DFT results

compound & symmetry & method & result \\
\hline
Nb$_3$Ti & P4/mmm & vdW-DF2 & volume of the conventional unit cell (4 atoms) 75.51 Å³ \\
NbTa & R-3m & WC & volume of the conventional unit cell (hexagonal axes) 108.8 Å³; number of formula units Z 3 \\
Sn$_2$LiNa$_5$ & I$\bar{4}$2d & r²SCAN & volume of the conventional unit cell 830.4 Å³; number of formula units Z 4; volume per atom 25.95 Å³ \\
ThSi3O8 & C2/m & r²SCAN & volume of the conventional unit cell (Z = 2) 271.4 Å³ \\
BiSrBaCl & P4/mmm & r²SCAN & volume of the conventional unit cell 153.5 Å³; number of formula units Z 1 \\
Sn$_2$Cr$_2$Ti$_4$Ge$_3$ & Ibam & r²SCAN & volume of the conventional unit cell (44 atoms) 735.2 Å³ \\
V$_2$TiWO$_8$ & Pm & MACE-MPA-0 (machine-learned potential) & volume of the conventional unit cell 134.0 Å³; number of atoms in the cell 12 \\
TlMnPuBr6 & P-31c & r2SCAN+U+rVV10 & volume of the conventional unit cell (18 atoms) 621.9 Å³ \\
MnF2 & Pbcn & r2SCAN+U & volume of the conventional unit cell (Z = 4) 154.7 Å³; volume per atom 12.89 Å³ \\
2H-TaSe$_2$ & - & r2SCAN+rVV10 & volume of the conventional unit cell (6 atoms) 134.8 Å³; volume per atom 22.46 Å³ \\
Pd19Ga2Te30Br6 & P-1 & r2SCAN+rVV10 & volume of the conventional unit cell 1469 Å³; number of atoms in the cell 57 \\
InAgSe$_2$O$_8$ & C2/m & PET-MAD-S 1.6 (machine-learned potential) & volume of the conventional unit cell (24 atoms) 351.3 Å³; volume per atom 14.64 Å³ \\
Be$_2$PuNaH$_8$ & P$\bar{3}$ & r²SCAN & volume of the conventional unit cell 126.2 Å³; number of formula units Z 1 \\
Cu$_2$Ca$_3$SrO$_6$ & Cm & r2SCAN+U & volume of the conventional unit cell 310.8 Å³; number of formula units Z 2; volume per atom 12.95 Å³ \\
Sn$_{24}$TiGe$_7$O$_{40}$ & P1 & r2SCANh & volume of the conventional unit cell (Z = 1) 1187 Å³ \\
Sc$_2$O$_2$Se & P$\bar{3}$m1 & SevenNet-l3i5 (machine-learned potential) & volume of the conventional unit cell (Z = 1) 73.97 Å³ \\